Task: estimate the SevenNet-0 (machine-learned potential) result for YZn2 (Imma, #74).
Answer: unit cell volume (Z = 4) 242.7 Å³

Task: estimate the rVV10 result for AgSnSb (P3m1, #156).
Answer: volume of the unit cell 80.50 Å³, number of atoms in the cell 3 and volume per atom 26.83 Å³